Within r2SCAN+rVV10, C₁₆H₁₁BrO (space group Pc) is found to have an effective electron mass in the b direction of 2.7 m_0, an electron effective mass at 20° from the a axis of 3.3 m_0 and an electron effective mass at 20° from the normal to the ab plane of 5.4 m_0.

Within r2SCAN meta-GGA, α-WB (space group I41/amd) is found to have a formation enthalpy of -0.38 eV per atom. In experiments on WB (I41/amd), the formation enthalpy is -71.1 kJ/mol (tetragonal, 298 K).

Within HSE06 hybrid DFT, an O vacancy (V_O) in ErPO₄ (space group I4₁/amd) (remark: further charges may be stable; 4f levels left out) is found to have a trap level Et − Ev (2+/0) of 2.93 eV, a trap depth Ec − Et (2+/0) of 5.15 eV, a trap level Et − Ev (0/2−) of 6.91 eV and a trap depth Ec − Et (0/2−) of 1.18 eV.

Si on V's site in YVO4 (space group I41/amd) was studied in HSE06 hybrid DFT (remark: further charges may be stable), where its spectral width of the emission at T = 300 K (e⁻ capture, initial q = 0) equals 0.74 eV.

Al₀.₅₄Y₀.₃₁Si₀.₁₅O₁.₅₇₅ glass was studied in r2SCAN with HSE06's shift (remark: a learned potential made the glass), where its calculated optical band gap Eg from the Tauc plot equals 5.912 eV and its refractive index (633 nm) equals 1.754.

Within r2SCAN+U+rVV10, Cs₃Mn₂Br₈ (space group R3̄m) is found to have an avg. Bader charge (Cs) of 0.86 e, an avg. Bader charge (Mn) of 1.32 e and an avg. Bader charge (Br) of -0.65 e.

Within HSE06 hybrid DFT, the (101) Ti₂Pd₂InBi surface (space group I4̄2d) (terminated by TiBi over Pd and TiIn, from the bulk band edges) is found to have a surface electron affinity of 3.69 eV.

Within r2SCAN meta-GGA, Mn2WSi (space group P4/mmm) is found to have a Mn 3d orbital occupancy per atom of 6.1, a centroid of the occupied Mn 3d PDOS (EF = 0) of -2.17 eV, a W 5d orbital occupancy per atom of 4.9, a centroid of the occupied W 5d PDOS (EF = 0) of -3.80 eV, a Si 3p orbital occupancy per atom of 2.9 and a centroid of the occupied Si 3p PDOS (EF = 0) of -4.95 eV.

CaPtAuSb₂ (space group P2₁/m) was studied in r2SCAN meta-GGA, where its average Bader volume of Ca equals 15.4 Å^3, its average Bader volume of Pt equals 27.2 Å^3, its average Bader volume of Au equals 25.1 Å^3 and its average Bader volume of Sb equals 25.4 Å^3.

2H-NbS2 (space group P63/mmc) was studied in r2SCAN meta-GGA, where its electronic DOS in a window of about ±0.2 eV centered on the Fermi energy equals 0.891 states/eV per atom.

RbLa₂C₆O₆N₆Cl (space group P6₃/m) was studied in r2SCAN meta-GGA, where its hole eff. mass (ab plane) equals 5.1 m_0 and its effective mass of holes in the c direction equals 9.1 m_0.

CsFeI₃ (space group C2/c) was studied in r2SCAN+U+rVV10, where its Vzz(Cs) equals 2.54 ×10²¹ V/m², its ηQ(Cs) equals 0.23, its absolute value of eQV_zz/h at the cesium nucleus equals 0.211 MHz, its max. NQR freq. (Cs) equals 0.045 MHz, its Vzz(Fe) equals 18.3 ×10²¹ V/m² and its ηQ(Fe) equals 0.13.

Y₄Ir₃Pd (space group P4/mmm) was studied in r2SCAN meta-GGA, where its minimum yttrium–iridium bond distance d_min equals 2.96 angstrom and its minimum yttrium–palladium bond distance d_min equals 2.99 angstrom.

Within optB88-vdW, α-Ce₃Al is found to have a longitudinal sound velocity of 3.02 km/s, a shear wave velocity of 1.46 km/s and a ΘD of 155 K.

Within r2SCAN+rVV10, CuAuSn₂Se₄ (space group Fmm2) is found to have an elastic constant C11 of 90.0 GPa, an elastic constant C12 of 39.3 GPa, an elastic constant C13 of 26.3 GPa, an elastic constant C22 of 98.7 GPa, an elastic constant C23 of 36.4 GPa and an elastic constant C33 of 26.5 GPa.

Within r2SCAN+rVV10, MgCdSe2 (space group Pmn21) is found to have a volume per atom of 27.2 Å³/atom.

AgGaCr₄S₈ (space group F4̄3m) was studied in r2SCAN meta-GGA, where its largest atom-resolved magnetic moment equals 2.74 μB, its saturation magnetisation μ_0M_s equals 0.00 T and its energetic preference for ferromagnetism over the lowest-lying alternative ordering equals -4 meV per magnetic atom.

The (11-20) surface of Ni3Pt4 (space group R3) (ending in Ni over Pt, Ni and Pt) was studied in r2SCAN meta-GGA, where its workfunction equals 4.73 eV.

CsCeSnSe₃ (space group P2₁/m) was studied in r2SCAN+rVV10, where its CBM effective mass equals 0.46 m_0.

TiPdIn (space group Cmcm) was studied in r2SCAN meta-GGA (remark: metallic, and in good metals electrons carry most of the heat), where its Pugh's ratio B/G equals 2.88, its longitudinal speed of sound equals 4.63 km/s, its transverse speed of sound equals 2.25 km/s, its vm equals 2.53 km/s, its ΘD equals 291 K and its lower limit of lattice thermal conductivity equals 0.76 W/m·K.

Within r2SCAN meta-GGA, a free-standing 2D crystal of O3-CoO₂ (1L) is found to have a magnetization M of 0.33 μB per atom.

Within r2SCAN meta-GGA, Zn₂Si₂AsP₃ (space group C2) (remark: signs depend on the cell's orientation) is found to have a piezoelectric strain tensor component d14 of 1.2 pC/N, a piezoelectric strain tensor component d16 of -0.9 pC/N, a piezoelectric strain tensor component d21 of -0.1 pC/N, a piezoelectric strain tensor component d22 of -0.1 pC/N, a piezoelectric strain tensor component d23 of 0.0 pC/N and a piezoelectric strain tensor component d25 of 0.5 pC/N.

Within r2SCAN meta-GGA, Y₆Mg₂₃Ga (space group Fm3̄m) is found to have a ⟨v_F²⟩^(1/2) of 0.36 ×10⁶ m/s, a spin-summed Fermi-level DOS of 0.45 per eV per atom, an Eliashberg coupling constant λ of 0.25, a transport electron-phonon coupling constant of 0.26, a phonon energy ħω where cumulative λtr(ω) reaches λtr/2 of 16 meV and a phonon energy at which the cumulative resistivity at 77 K reaches 50% of its total of 11 meV.

the (110) Ag₂InGaS₄ surface (space group I4̄) (terminated by S over AgIn, from the bulk band edges) was studied in r2SCAN meta-GGA, where its surface electron affinity equals 4.80 eV.

Within rVV10, C₃H₉In (space group P4₂/n) (under 3 GPa) is found to have a relative change in volume ΔV/V0 of -15.05 %.

Within r2SCAN+rVV10, Fr₂CuI₄ (space group P2₁/m) is found to have a magnitude of ms(Cu) with SOC of 0.22 μB.

Within anisotropic Eliashberg theory in r2SCAN, RaAu (space group Cmcm) is found to have a Tc (anisotropic Eliashberg, r2SCAN) of 0.0 K.

CsTlZn₂Cl₈ (space group R3̄) was studied in r2SCAN+rVV10 shifted to the HSE06 gap, where its calculated E_onset − Eg equals 0.09 eV, its photon energy at which the direct absorption coefficient reaches 10 μm⁻¹ equals 3.47 eV, its coefficient of direct absorption for 589 nm light equals 0.00 per μm and its photovoltaic efficiency limit of a 0.5 μm film from direct optical transitions equals 8.7 %.

Within r2SCAN+rVV10, C₁₂H₁₀Ho₂O₁₆ (space group P1̄) is found to have an incompressibility of 50 GPa.

HfSnS₃ (space group Pnma) was studied in r2SCAN+rVV10, where its me* (DOS) equals 2.0 m_0, its conduction band effective density of states Nc at 300 K equals 7.2e+19 cm^-3, its energy difference between the first and second conduction bands equals 0.00 eV, its hole effective mass equals 0.75 m_0, its m*_DOS,h equals 1.1 m_0 and its effective density of states at the valence band edge at 300 K equals 3.1e+19 cm^-3.

the (101) Sr₂Cu surface (space group I4/mcm) (d_slab = 12.9 Å) was studied in HSE06 hybrid DFT, where its electronic DOS in a window of about ±0.2 eV centered on the Fermi energy equals 0.621 states/eV per atom.

Sr₂Cu(HSeO₃)₂(SeO₃)₂ (space group P1̄) was studied in r2SCAN meta-GGA, where its hydrostatic pressure coefficient of the energy gap equals 23.2 meV/GPa, its calculated change in band gap per unit volumetric strain equals -0.87 eV, its calculated logarithmic volume derivative of the minimum direct bandgap equals -0.77 eV, its d ln μ/d ln V of the magnetic moment μ equals 0.06 and its bulk modulus of elasticity equals 37.5 GPa.